Calculated properties

Task: estimate the PBEsol+DMFT result for the (100) surface of CaNbIr2Al (I-4m2) (6.2 Å film).
Answer: electronic heat capacity coefficient γ 11.205 mJ/(mol K²)

Q: What does PBEsol+DMFT give for Ca₂MgCo₂ (Immm)?
A: The electronic heat capacity coefficient γ is 41.570 mJ/(mol K²).

Task: estimate the PBEsol+DMFT result for TiNbZn₄ (F-43m).
Answer: electronic heat capacity coefficient γ 22.362 mJ/(mol K²)

Task: estimate the PBEsol+DMFT result for Mg₄Cu₂S₅O (C2/m).
Answer: electronic heat capacity coefficient γ 0.61 mJ/(mol K²)

Q: What does PBEsol+DMFT give for VFeCoIn (F-43m) (remark: not the ground state)?
A: The electronic heat capacity coefficient γ is 35.828 mJ/(mol K²).

Task: estimate the PBEsol+DMFT result for ZrTaNb (P3m1).
Answer: electronic heat capacity coefficient γ 11.046 mJ/(mol K²)

Q: What does PBEsol+DMFT give for RhCo4 (R-3m)?
A: The electronic heat capacity coefficient γ is 68.85 mJ/(mol K²).

Q: What does PBEsol+DMFT give for Mo₅Ni₆Al (Immm) (constrained to the Fe₅Ni₆Al lattice)?
A: The electronic heat capacity coefficient γ is 28.61 mJ/(mol K²).

Task: estimate the PBEsol+DMFT result for VSnTiS₆ (Cm).
Answer: electronic heat capacity coefficient γ 23.283 mJ/(mol K²)

Q: What does PBEsol+DMFT give for Ta₃Ni (Cmmm) (at a pressure of 8 GPa)?
A: The electronic heat capacity coefficient γ is 9.680 mJ/(mol K²).

Q: What does PBEsol+DMFT give for TaCo4Cu (F-43m)?
A: The electronic heat capacity coefficient γ is 40.776 mJ/(mol K²).

Task: estimate the PBEsol+DMFT result for Ru₂PtPd (P4/mmm) (constrained to the Fe₂PtPd lattice).
Answer: electronic heat capacity coefficient γ 15.748 mJ/(mol K²)

Q: What does PBEsol+DMFT give for Ta3TiC2Ge2 (P3m1)?
A: The electronic heat capacity coefficient γ is 9.544 mJ/(mol K²).

Q: What does PBEsol+DMFT give for the (110) surface of Ta2MoFe (Fm-3m) (4.4 Å film)?
A: The electronic heat capacity coefficient γ is 12.008 mJ/(mol K²).

Task: estimate the PBEsol+DMFT result for BaIrNiZn (R3m).
Answer: electronic heat capacity coefficient γ 6.684 mJ/(mol K²)

Task: estimate the PBEsol+DMFT result for PdAuSn (F-43m) (constrained to the AgAuSn lattice).
Answer: electronic heat capacity coefficient γ 3.390 mJ/(mol K²)

Task: estimate the PBEsol+DMFT result for FeIr6Cu (P4/mmm) (-3.6% uniaxial strain along [110]).
Answer: electronic heat capacity coefficient γ 32.616 mJ/(mol K²)

Task: estimate the PBEsol+DMFT result for Co₂HfSiGe (I4mm) (superlattice period 3 + 3).
Answer: electronic heat capacity coefficient γ 8.565 mJ/(mol K²)

Q: What does PBEsol+DMFT give for Hf₃VCo₄ (P4/mmm) (+2% (001) biaxial strain)?
A: The electronic heat capacity coefficient γ is 50.512 mJ/(mol K²).

Task: estimate the PBEsol+DMFT result for Ba₂CoGe (R3m).
Answer: electronic heat capacity coefficient γ 14.848 mJ/(mol K²)

Task: estimate the PBEsol+DMFT result for NbMoPt6 (P4/mmm) (-0.5% biaxial strain in the (001) plane).
Answer: electronic heat capacity coefficient γ 42.360 mJ/(mol K²)

Q: What does PBEsol+DMFT give for PtNiGeSi (Pmm2) (at a pressure of 7.5 GPa)?
A: The electronic heat capacity coefficient γ is 2.436 mJ/(mol K²).

Q: What does PBEsol+DMFT give for VTe2 (R3m) (at 1 GPa)?
A: The electronic heat capacity coefficient γ is 17.493 mJ/(mol K²).

Q: What does PBEsol+DMFT give for the (100) surface of Ti2W2CN (I-4m2) (4.2 Å film)?
A: The electronic heat capacity coefficient γ is 11.358 mJ/(mol K²).